Computed values

When quartz-type germanium oxide is calculated with r2SCAN, the unit cell volume (9 atoms) is 122.6 Å³.